DFT results

ZnₓCu₁₋ₓWO₄ (x = 0.125) in P2/c, random mixed crystal
functional: r2SCAN meta-GGA
remark: The cell didn't keep the structure that is given, since it was strained by 7%, so its values are those of a distorted form
heat of formation: -1.83 eV/atom

Mg2NiWO6 in P21/c
functional: HSE06 hybrid DFT
maximum magnitude of the atomic-sphere moment μ(Ni): 1.70 μB

YbAl3(BO3)4 in R32
functional: r2SCAN meta-GGA
depth of the other spin channel's band edge below the valence band maximum: 0.04 eV
absolute difference between majority- and minority-spin CBM energies: 6.04 eV

MgPbSSe in P4/mmm, in the unit cell of MgCdSSe
functional: HSE06 hybrid DFT
calculated band gap E_g: 0.00 eV

FeSO4·4H2O in P21/c
functional: r2SCAN+U+rVV10
magnetic moment per atom: 0.00 μB/atom

Sc₃OS in Cmcm
functional: r2SCAN meta-GGA
distance between the nearest scandium and oxygen atoms: 2.20 angstrom
distance between the nearest scandium and sulfur atoms: 2.54 angstrom

YMnInS₃ in Cmcm
functional: r2SCAN meta-GGA
T_N: 108 K
mean-field transition temperature T_MF: 285 K
paramagnetic Curie–Weiss temperature: -375 K
bandwidth of the spin-wave dispersion: 35 meV
maximum magnon velocity v_max: 21 km s⁻¹
minimum spin-wave velocity: 0.89 km s⁻¹

Ba₄MgS₅ in R-3m
functional: PET-OMAD-S+D3(BJ) (machine-learned potential)
remark: without LO-TO splitting
top zone-centre optical mode: 298 cm^-1

Ba₄PdP₂ in I-42d, at 600 kelvin
functional: r2SCAN+rVV10
intragrain lattice thermal conductivity along a for a grain size of 100 nm: 0.57 W/(m·K)
intragranular κ_lat along the b axis (grain size 100 nm): 0.57 W/(m·K)
intragrain lattice thermal conductivity along c for a grain size of 100 nm: 0.69 W/(m·K)

Ti5FeIr4 in P4/mmm
functional: r2SCAN meta-GGA
unscreened free-carrier plasma energy ħω_p: 4.22 eV
minimum unscreened plasma energy over polarizations: 4.14 eV
lowest plasmon energy ħω_pl: 13.58 eV
solar absorptance α_s (opaque): 43 %
T_lum (film thickness 10 nm): 16 %
spectral width of the hyperbolic regime: 0.00 eV

Mn₅BeB₂ in I4/mcm
functional: r2SCAN meta-GGA
modulus of rigidity: 135 GPa
elastic modulus: 314 GPa

RbC₃O₃ in C2/m
functional: r2SCAN meta-GGA
modulus of rigidity: 9 GPa
elastic modulus: 25 GPa